Calculated properties

Formula  Space group  System  Functional  Result
zirconium tetrafluoride (ZrF4)  P21/c  Na at an interstitial site (Na_i)  r²SCAN, against HSE06's band edges  donor depth below Ec 1.44 eV; depth of the defect's deepest level from the nearer band edge 1.44 eV
Br4 Nb1 O1 Tl1  C2  pressure: 1 GPa  rVV10  frequency of the lowest Γ-point optical mode (negative values denote imaginary frequencies) 30.93 cm^-1